First-principles data

Crystal  Space group  Theory  Remark  Result
O4SiZr  P-4m2, #115  MACE-MPA-0 (machine-learned potential)  -  volume of the unit cell (6 atoms) 63.73 Å³
AlN  Fm-3m, #225  r2SCAN+rVV10  -  volume of the unit cell (Z = 4) 65.60 Å³
Fe5Y  P6/mmm, #191  SevenNet-0 (machine-learned potential)  -  volume of the unit cell (Z = 1) 86.25 Å³
hexagonal diamond Si  P63/mmc  MACE-MPA-0 (machine-learned potential)  -  volume of the unit cell (4 atoms) 82.25 Å³
MgO3Ti  P4mm, #99  AM05  -  volume of the unit cell 62.31 Å³; number of formula units Z 1
rocksalt BrLi  -  DFT-LDA  -  volume of the unit cell 150.6 Å³; number of formula units Z 4; volume per atom 18.83 Å³
BiInNi2Ti2  I-42d, #122  PBEsol+U  -  volume of the unit cell (24 atoms) 408.2 Å³
zincblende TeZn  -  DFT (PBE)  -  volume of the unit cell 238.4 Å³; number of atoms in the cell 8
Ta3NbFe2C  Fd-3m  DFT (PBE)  -  volume of the unit cell 1605 Å³; number of atoms in the cell 112; volume per atom 14.33 Å³
NbS4W  P-6m2, #187  rev-vdW-DF2  -  volume of the unit cell 111.4 Å³; number of formula units Z 1; volume per atom 18.57 Å³
Hg3STeSe  P21  optPBE-vdW  -  volume of the unit cell (12 atoms) 382.3 Å³
O3SZr2  Pcca, #54  r2SCAN meta-GGA  -  volume of the unit cell 599.5 Å³; number of formula units Z 8
AlCo6Rh  P-6m2, #187  vdW-DF2  -  volume of the unit cell (8 atoms) 98.77 Å³; volume per atom 12.35 Å³
Na2Nb2OSe3  P3m1, #156  HSE06 hybrid DFT  -  volume of the unit cell 140.8 Å³; number of atoms in the cell 8
SSeSi  P3m1, #156  r2SCAN+rVV10  -  volume of the unit cell (Z = 1) 59.84 Å³; volume per atom 19.95 Å³
AlCaSi  P6_3/mmc, #194  r2SCAN meta-GGA  -  volume of the unit cell (Z = 4) 265.0 Å³
BAlP2  P-4m2  PET-MAD-S 1.6 (machine-learned potential)  -  volume of the unit cell 63.10 Å³; number of formula units Z 1; volume per atom 15.78 Å³
C14H8N2  P2_1, #4  HSE06+D3(BJ)  doubtful: this method may have relaxed the cell to another structure than the given one  volume of the unit cell (48 atoms) 496.4 Å³
Al2Pd3Sr  Cmcm, #63  r2SCAN meta-GGA  -  volume of the unit cell 468.5 Å³; number of atoms in the cell 24
MgZrNi2  Amm2  SevenNet-0 (machine-learned potential)  -  volume of the unit cell 129.8 Å³; number of atoms in the cell 8
HgKLiS2  I-4m2, #119  HSE06 hybrid DFT  -  volume of the unit cell (10 atoms) 235.7 Å³; volume per atom 23.57 Å³
O2Si  P6_522, #179  Vashishta (force field)  -  volume of the unit cell 320.5 Å³; number of atoms in the cell 18
Hg2Mg3Pd4  P-3m1, #164  r2SCAN meta-GGA  -  volume of the unit cell (9 atoms) 152.0 Å³
TaSi4C5  Cm  DFT (PBE)  -  volume of the unit cell (20 atoms) 227.0 Å³